DFT results

According to r2SCAN with HSE06 band edges, B on Ge's site in Ca2Ge (Pnma) has an unpaired electron count at charge 0 of 1 and an unpaired electron count at charge -1 of 0.00.
According to r2SCAN with HSE06 band edges, a F monovacancy (V_F) in monoclinic AlF5Sr (P21/c) (Wyck. 4e, frac. coords [0.22, 0.61, 0.85]) has an unpaired electron count at charge +1 of 0.00, an unpaired electron count at charge 0 of 1 and an unpaired electron count at charge -1 of 0.00.
According to r2SCAN with HSE06 band edges, a N-on-O substitution (N_O) in monoclinic Ca3O6Te (P21/c) (Wyck. 4e, frac. coords [0.17, 0.18, 0.45]) has an unpaired electron count at charge +1 of 2, an unpaired electron count at charge 0 of 1 and an unpaired electron count at charge -1 of 0.00.
At the r2SCAN with HSE06 band edges level, a Se monovacancy (V_Se) in orthorhombic CaGa2Se4 (Fddd) (Wyck. 32h, x/a = 0.0, y/b = 0.25, z/c = 0.66) (remark: further charges may be stable) shows an unpaired electron count at charge +2 of 0.00, an unpaired electron count at charge 0 of 0.00, an unpaired electron count at charge -1 of 1 and an unpaired electron count at charge -2 of 0.00.
At the r2SCAN with HSE06 band edges level, a Ga monovacancy (V_Ga) in monoclinic AlGa3N4 (Pm) (1a (0.5, 0, 0.67)) shows an unpaired electron count at charge +3 of 0.00, an unpaired electron count at charge +1 of 0.00, an unpaired electron count at charge 0 of 3, an unpaired electron count at charge -1 of 2, an unpaired electron count at charge -2 of 1 and an unpaired electron count at charge -3 of 0.00.
According to r2SCAN with HSE06 band edges, Ba on Y's site in BaY2O4 (Pnma) (site 4c at 0.07 0.25 0.39) has an unpaired electron count at charge 0 of 1 and an unpaired electron count at charge -1 of 0.00.
According to r2SCAN with HSE06 band edges, Mg on Al's site in SrAl2S4 (Fddd) (site 32h at 0.08 0.3 0.25) (remark: further charges may be stable) has an unpaired electron count at charge +3 of 0.00, an unpaired electron count at charge +1 of 0.00, an unpaired electron count at charge 0 of 1 and an unpaired electron count at charge -1 of 0.00.
At the r2SCAN with HSE06 band edges level, interstitial Sc in YScO3 (Pnma) (remark: further charges may be stable) shows an unpaired electron count at charge +3 of 0.00, an unpaired electron count at charge +2 of 1, an unpaired electron count at charge +1 of 0.00 and an unpaired electron count at charge 0 of 1.
According to r2SCAN with HSE06 band edges, a H interstitial (H_i) in orthorhombic CoO3Y (Pnma) (remark: further charges may be stable) has an unpaired electron count at charge +1 of 0.00 and an unpaired electron count at charge 0 of 1.
At the r2SCAN with HSE06 band edges level, a La-on-Ca substitution (La_Ca) in triclinic Ca2O10Si2TiZr (P-1) (remark: further charges may be stable) shows an unpaired electron count at charge +1 of 0.00 and an unpaired electron count at charge 0 of 1.
According to r2SCAN with HSE06 band edges, N on S's site in Cu2GaAlSe2S2 (C2) (remark: further charges may be stable) has an unpaired electron count at charge 0 of 1 and an unpaired electron count at charge -1 of 0.00.
According to r2SCAN with HSE06 band edges, Zn on V's site in brannerite-type ZnV2O6 (C2/m) has an unpaired electron count at charge 0 of 1, an unpaired electron count at charge -1 of 0.00, an unpaired electron count at charge -2 of 1 and an unpaired electron count at charge -3 of 0.00.
According to r2SCAN with HSE06 band edges, Cr on Ga's site in Ga7AlP8 (F-43m) (site 4a at 0 0 0) has an unpaired electron count at charge +1 of 2, an unpaired electron count at charge 0 of 3, an unpaired electron count at charge -1 of 4 and an unpaired electron count at charge -2 of 5.
At the r2SCAN with HSE06 band edges level, an Al-on-Mg substitution (Al_Mg) in orthorhombic Mg2OSe (Pmmn) (2b site (0.25, 0.75, 0.45)) (remark: further charges may be stable) shows an unpaired electron count at charge +1 of 0.00 and an unpaired electron count at charge 0 of 1.
According to r2SCAN+rVV10 with HSE06 band edges, a Li interstitial (Li_i) in orthorhombic Au2O10Se3 (Cmc21) (remark: further charges may be stable) has an unpaired electron count at charge +1 of 0.00 and an unpaired electron count at charge 0 of 1.
At the r2SCAN with HSE06 band edges level, a H interstitial (H_i) in monoclinic Ga2GeNa2O6 (C2/m) (remark: further charges may be stable) shows an unpaired electron count at charge +1 of 0.00 and an unpaired electron count at charge 0 of 1.
According to r2SCAN with HSE06 band edges, a Mg-on-Na substitution (Mg_Na) in rhombohedral F6Na2RbTm (R3) (3a (0, 0, 0.22)) (remark: further charges may be stable) has an unpaired electron count at charge +1 of 0.00 and an unpaired electron count at charge 0 of 1.
According to r2SCAN+rVV10 with HSE06 band edges, a Ca monovacancy (V_Ca) in orthorhombic Ba2Bi2Ca (Cmc21) has an unpaired electron count at charge -1 of 1 and an unpaired electron count at charge -2 of 0.00.
At the r2SCAN with HSE06 band edges level, a Se-on-Cd antisite (Se_Cd) in cubic CdSe8Zn7 (F-43m) (remark: further charges may be stable) shows an unpaired electron count at charge +2 of 0.00, an unpaired electron count at charge +1 of 1, an unpaired electron count at charge 0 of 0.00 and an unpaired electron count at charge -2 of 0.00.
At the r2SCAN with HSE06 band edges level, a Nb-on-Zr substitution (Nb_Zr) in orthorhombic F6SrZr (Cmme) shows an unpaired electron count at charge +1 of 0.00, an unpaired electron count at charge 0 of 1 and an unpaired electron count at charge -1 of 2.
According to r2SCAN with HSE06 band edges, Ti vacancy in Mg2Ti3O8 (P63mc) has an unpaired electron count at charge +2 of 0.00, an unpaired electron count at charge 0 of 2, an unpaired electron count at charge -1 of 1, an unpaired electron count at charge -2 of 0.00, an unpaired electron count at charge -3 of 1 and an unpaired electron count at charge -4 of 0.00.
According to r2SCAN with HSE06 band edges, an Al monovacancy (V_Al) in tetragonal AlCu2GaSe4 (I-42m) has an unpaired electron count at charge -1 of 0.00 and an unpaired electron count at charge -2 of 1.
At the r2SCAN with HSE06 band edges level, Sn on In's site in Cu2InAlSe4 (I-4) shows an unpaired electron count at charge +1 of 0.00, an unpaired electron count at charge 0 of 1 and an unpaired electron count at charge -1 of 0.00.
According to r2SCAN with HSE06 band edges, a F-on-O substitution (F_O) in rhombohedral Al2BaO7Sb2 (R32) (3b site (0, 0, 0.5)) has an unpaired electron count at charge +1 of 0.00, an unpaired electron count at charge 0 of 1 and an unpaired electron count at charge -1 of 0.00.
At the r2SCAN with HSE06 band edges level, a Ti monovacancy (V_Ti) in tetragonal N2SrTi (P4/nmm) shows an unpaired electron count at charge -3 of 1 and an unpaired electron count at charge -4 of 0.00.
At the r2SCAN+rVV10 with HSE06 band edges level, a Ge-on-As substitution (Ge_As) in orthorhombic As2Si (Wyck. 4h, x/a = 0.1, y/b = 0.61, z/c = 0.5) shows an unpaired electron count at charge 0 of 1 and an unpaired electron count at charge -1 of 0.00.
At the r2SCAN+rVV10 with HSE06 band edges level, a F-on-Se substitution (F_Se) in tetragonal La10Se19 (P42/n) (2a (0.25, 0.25, 0.25)) (remark: further charges may be stable) shows an unpaired electron count at charge +1 of 0.00 and an unpaired electron count at charge 0 of 1.
According to r2SCAN with HSE06 band edges, Ni on Be's site in BeSiAsP (Cc) has an unpaired electron count at charge +1 of 3, an unpaired electron count at charge 0 of 2 and an unpaired electron count at charge -1 of 1.
According to r2SCAN with HSE06 band edges, a Ge-on-P substitution (Ge_P) in orthorhombic NaP (P212121) (4a (0.15, 0.18, 0.12)) has an unpaired electron count at charge +1 of 0.00, an unpaired electron count at charge 0 of 1 and an unpaired electron count at charge -1 of 0.00.
At the r2SCAN+rVV10 with HSE06 band edges level, Y vacancy in Rb2YScTe4 (P2/m) (remark: further charges may be stable) shows an unpaired electron count at charge +1 of 0.00, an unpaired electron count at charge -2 of 1 and an unpaired electron count at charge -3 of 0.00.
According to r2SCAN with HSE06 band edges, a H interstitial (H_i) in monoclinic Cl2Hg2O2Sr (P21/c) (remark: further charges may be stable) has an unpaired electron count at charge +1 of 0.00 and an unpaired electron count at charge 0 of 1.
At the r2SCAN+rVV10 with HSE06 band edges level, a Sb-on-Sn substitution (Sb_Sn) in tetragonal As4Ga2MgSn (I-42m) shows an unpaired electron count at charge +1 of 0.00 and an unpaired electron count at charge 0 of 1.